Computed values

[r2SCAN shifted to the HSE06 gap] LiSi2BO6 (P21): direct absorption edge (α = 1 μm⁻¹) = 8.66 eV, calculated onset energy in excess of the band gap Eg = 1.05 eV, direct absorption edge (α = 10 μm⁻¹) = 9.43 eV, direct-transition absorption coefficient α(589 nm) = 0.00 per μm, limiting efficiency of a 0.5-micrometre-thick solar cell based on the direct absorption spectrum = 0.0 %
[r²SCAN] ordered Hf0.5Zr0.5 (Pmma, no. 51): average Hf Bader charge = -0.39 e, average Zr Bader charge = 0.39 e
[r²SCAN] Sc6PdP2S3 (C2/m, no. 12) (remark: metallic, and in good metals electrons carry most of the heat): Pugh's ductility index (B/G) = 1.77, P-wave velocity VP = 6.60 km/s, sound velocity vT (shear mode) = 3.74 km/s, average acoustic velocity = 4.16 km/s, Debye temperature = 469 K, κL,min = 1.1 W/m-K
[r²SCAN] intermetallic BaMg2In3 (Cmcm, no. 63): dNN(Mg–In) = 2.90 angstrom, first-neighbor distance r(In–In) = 3.02 angstrom, dNN(Ba–In) = 3.63 angstrom